When the (001) surface of UO₂(SeO₄) (P2₁/c, #14) is calculated with HSE06, with the vacuum from r²SCAN+rVV10, the surface HSE06-calculated ionization energy (IE) is 9.76 eV and the surface hybrid-functional (HSE06) electron affinity at the most stable facet is 5.17 eV.
We ran HSE06, with the vacuum from r²SCAN+rVV10 on the (11-20) surface of AgCuI2 (P3m1) and found that its surface HSE06-calculated ionization energy (IE) is 5.73 eV and its surface EA (HSE06) is 3.57 eV.
When CaGeCl₆ (0001) (P312, #149) is calculated with HSE06, with the vacuum from r²SCAN+rVV10, the surface HSE06-calculated ionization energy (IE) is 8.74 eV and the surface hybrid-functional (HSE06) electron affinity at the most stable facet is 4.95 eV.
Experiment gives BiOBr (P4/nmm) a surface ionisation energy of 5.94 eV (as-prepared powder, UPS). When tetragonal BiOBr (001) is calculated with HSE06, with the vacuum from r²SCAN+rVV10, the surface HSE06-calculated ionization energy (IE) is 7.57 eV and the surface hybrid-functional (HSE06) electron affinity at the most stable facet is 4.56 eV.